First-principles data

- CdInSbS (R3m), electrons: r2SCAN + spin-orbit coupling (remark: The undoped crystal's own electrons and holes change the coefficient by 10 μV/K or more up to 10¹⁹ per cm³ at 300 K, up to 10¹⁹ at 600 K and up to 10²⁰ at 900 K, and the second set's often at heavier doping and lower temperature too. Those values, of which some even have their sign reversed, hang on the gap, and on giving electrons and holes the same relaxation time. r2SCAN usually makes a gap too narrow. HSE06 gives these bands a gap of 0.04 eV) highest power factor normalised by the relaxation time at 300 K with a Seebeck coefficient of magnitude no less than 100 microvolts per K 2.5 ×10¹⁰ W/(m K² s)
- O11Sn4Sr4 (P1), positive charge carriers (holes): r2SCAN + spin-orbit coupling maximum power factor divided by relaxation time at 300 K 6.8 ×10¹⁰ W/(m K² s), maximum power factor divided by relaxation time at 600 K 13 ×10¹⁰ W/(m K² s), maximum power factor divided by relaxation time at 900 K 19 ×10¹⁰ W/(m K² s)